{"compound": "Ag3PS4", "space_group": "Pmn21", "method": "r2SCAN", "lowest zone-center optical phonon frequency (negative if imaginary) [cm-1]": 23.64, "mean electronic dielectric constant ε_∞": 6.435, "direction-averaged n(0)": 2.537}